crystal	functional	remark	vibrational thermal conductivity at 300 K [W/(m K)]
non-crystalline iron-zirconium-boron-carbon (65 at.% Fe, 15 at.% Zr, 11 at.% B and 9 at.% C)	r²SCAN	a learned potential made the glass; this method failed its lab check	0.76
non-crystalline cobalt-phosphorus (89 at.% Co and 11 at.% P)	r²SCAN	a learned potential made the glass; some cells are partly ordered; this method failed its lab check	0.94
non-crystalline iron-boron (76 at.% Fe and 24 at.% B)	r²SCAN	a learned potential made the glass; this method failed its lab check	0.88
non-crystalline iron-cobalt-boron (66 at.% Fe, 24 at.% Co and 10 at.% B)	r²SCAN	a learned potential made the glass; this method failed its lab check	0.96